Calculations on Ge$_{2}$MnRe (space group P2$_{1}$/m, #11) with DFT-r2SCAN yield a unit-cell volume (Z = 2) of 125.4 Å³.
Calculations on La$_{3}$Sb$_{4}$Y (space group Cmmm, #65) with vdW-DF2 yield a unit-cell volume of 585.5 Å³ and a number of atoms in the cell of 16.
With optB86b-vdW, we obtain for CdSe (space group Fm-3m) a unit-cell volume (Z = 4) of 184.4 Å³.
With PW91, we obtain for wurtzite GaN (space group P6$_{3}$mc, #186) a unit-cell volume of 48.42 Å³ and a number of atoms in the cell of 4.
Calculations on Au$_{2}$BiInSn (space group C2/m, #12) with DFT-PBEsol yield a unit-cell volume of 492.3 Å³ and a number of atoms in the cell of 20.
With PET-OMat-S (machine-learned potential), we obtain for B$_{2}$CoFe (space group P2$_{1}$/c, #14) a unit-cell volume (Z = 4) of 125.3 Å³ and a volume per atom of 7.832 Å³.
Calculations on ZrSi3O8 (space group Immm) with rigid-ion Morse (force field) yield a unit-cell volume (24 atoms) of 228.7 Å³ and a volume per atom of 9.527 Å³.
Calculations on B$_{12}$BeC$_{2}$ (space group R$\bar{3}$m, #166) with PET-OMAD-S (machine-learned potential) yield a unit-cell volume (hexagonal axes) of 333.2 Å³ and a number of atoms in the cell of 45.
Calculations on AuBaGa (space group P$\bar{6}$m2, #187) with DFT-r2SCAN yield a unit-cell volume of 84.90 Å³ and a number of formula units Z of 1.
With DFT-r2SCAN, we obtain for Br$_{2}$Ca$_{3}$Si (space group Immm, #71) a unit-cell volume of 348.4 Å³, a number of atoms in the cell of 12 and a volume per atom of 29.03 Å³.
Calculations on LaOS$_{2}$Ti (space group Pnma, #62) with r2SCAN+rVV10 yield a unit-cell volume of 360.8 Å³ and a number of atoms in the cell of 20.
Calculations on AuCr$_{2}$Ni (space group P4/mmm, #123) with DFT-PBEsol yield a unit-cell volume of 51.17 Å³ and a number of atoms in the cell of 4.